DFT results

At the AMSET in r2SCAN with spin-orbit coupling level, Ba1 Mg2 Sb2 (#164) (temperature: 600, carriers: holes, doping: 19) shows a hole mobility at 600 K (AMSET) of 25 cm²/Vs and a p-type Seebeck coefficient S (10¹⁹ cm⁻³, 600 K, AMSET) of 344 uV/K.